Q: What does r2SCAN + spin-orbit coupling give for Mn3Zn7 intermetallic (C2/m, monoclinic)?
A: The magnetic polarization J (spin only) is 0.88 T.

Q: What does r²SCAN give for CuBSeS (I212121, orthorhombic)?
A: The me* along b is 0.39 m_e, the electron effective mass along c is 0.44 m_e and the electron effective mass along the a axis is 0.50 m_e.

Task: estimate the HSE06 result for Ti5Au intermetallic (Cmmm, orthorhombic).
Answer: density of states N(E) averaged over approximately EF ± 0.2 eV 0.796 states/eV per atom

Task: estimate the r2SCAN+rVV10 result for CaSb2S4 (C2).
Answer: electron band mass 0.77 m_e

Task: estimate the r2SCAN+rVV10 result for LaBO3 (101) on top of Ca4Sb2O (001).
Answer: work of separation (WoS) 0.78 J/m^2, smallest cross-interface atomic separation 2.28 Å and potential step due to the interface dipole -1.73 eV

Q: What does HSE06 give for Hf2GeN (P63/mmc, hexagonal) (with the lattice vectors of Ti2GeN)?
A: The computed E_gap is 0.00 eV.

Q: What does r²SCAN give for Ho3Co2Ge4 (C2/m)?
A: The C46 is 9.1 GPa.

Q: What does GGA-PBEsol give for TeSe3O12 (P2, monoclinic)?
A: The frequency of the lowest Γ-point optical mode (negative values denote imaginary frequencies) is 63.77 1/cm.